1. Heusler Co2TiAl: BLYP conventional cell volume 204.5 Å³, number of formula units Z 4
2. monoclinic ScIrS3 (No. 11): r2SCAN+rVV10 unit cell volume 192.4 Å³, number of atoms in the cell 10
3. monoclinic NaSbSe2 (No. 12): LDA conventional cell volume (8 atoms) 195.0 Å³
4. Cd3HgS4 (Pmm2): GGA-PBEsol unit cell volume 198.8 Å³, number of formula units Z 1, volume per atom 24.86 Å³
5. tetragonal WCrPd4 (No. 123): r²SCAN (remark: not the ground state; doubtful) cell volume V 86.52 Å³, number of formula units Z 1
6. LaPdGa2Si (Imm2): GGA-PBEsol cell volume V 184.8 Å³, number of formula units Z 2
7. Sc4Rh2Pt3 (C2/m): r²SCAN cell volume (18 atoms) 303.7 Å³
8. SiGe5Sb8 (Pm): GGA-PBE cell volume V 479.5 Å³, number of formula units Z 1